DFT results

With GGA-PBEsol, we obtain for Zn2MnO3 (space group P-3m1, trigonal) a net magnetic moment of 0.8 μB per atom. Calculations on Ti3CrIr12 (space group P4/mmm, tetragonal) with r²SCAN yield a largest spin moment within a sphere of 2.01 μB. Calculations on the (01-11) surface of anti-CdI2-type Ti2O (space group P-3m1) (ending in Ti over O) with r²SCAN yield an outer atoms move out from slab middle (Ti) of -0.09 Å. With r²SCAN, we obtain for YIr3Ga2 (space group P6/mmm, hexagonal) a bulk modulus of 195 GPa. Calculations on HfCo5B2 (space group Immm, orthorhombic) with r²SCAN yield a site moments (Hf) of -0.10 μB and a site moments (B) of -0.08 μB. Calculations on Na2Zn2Se3 (space group C2/c, monoclinic) with HSE yield a formation energy of -1.0 eV per atom. Calculations on the AlB2-type YSi2(11-20)/Ge(111) interface with r²SCAN+rVV10 yield a shortest distance across of 2.45 Å and an interface dipole of -1.16 eV. Calculations on nitrogen at the oxygen position in scrutinyite-type stannic oxide with r²SCAN with HSE06 band edges yield a zero phonon line (hole capture at charge -1) of 2.93 eV, a relaxation energy (hole capture at charge -1) of 1.01 eV, a mean phonon energy (hole capture at charge -1) of 51 meV, a lower bound on the Huang Rhys factor (hole capture at charge -1) of 19.9, a classical barrier to nonradiative capture (hole capture at charge -1) of 0.92 eV and an emission peak if radiative (hole capture at charge -1) of 1.93 eV.